Simulation summary

PET-OMat-S (machine-learned potential) predicts that BaLaAl2Ge2 (P-3m1) has a conventional cell volume of 157.1 Å³ and a number of atoms in the cell of 6.

r²SCAN+U gives AgNiRuO4 (P2/m) a cell volume V (7 atoms) of 95.83 Å³ and a volume per atom of 13.69 Å³.

DFT-r2SCAN gives Mg5Sn2 (Ibam) a unit cell volume of 645.8 Å³ and a number of formula units Z of 4.

DFT (LDA) gives Sc2In3 (P4/m) a cell volume (Z = 2) of 210.8 Å³ and a volume per atom of 21.08 Å³.

DFT-HSE06 gives diantimony pentasulfide (C2/c) a unit-cell volume (Z = 4) of 728.9 Å³ and a volume per atom of 26.03 Å³.

DFT (LDA) gives NiSi2P3 (Cm) a conventional cell volume of 402.6 Å³ and a number of formula units Z of 4.

DFT-PBEsol predicts that SnC (P42/mnm) has a volume of the unit cell of 133.2 Å³ and a number of atoms in the cell of 8.

DFT-r2SCAN gives Ti4Mo3Zn (R-3m) a cell volume V (hexagonal axes) of 381.4 Å³ and a number of formula units Z of 3.

SevenNet-l3i5 (machine-learned potential) gives TaNbCN (C2) a conventional cell volume (32 atoms) of 358.8 Å³.

DFT-r2SCAN gives CoAlB (Pnma) a unit cell volume of 115.3 Å³ and a number of formula units Z of 4.

DFT-r2SCAN predicts that Mg3Zr4Al (P4/mmm) has a conventional cell volume (Z = 1) of 169.3 Å³ and a volume per atom of 21.16 Å³.

r²SCANh predicts that NaAcMg4Zn12N12 (P1) has a unit cell volume of 377.1 Å³ and a number of atoms in the cell of 30.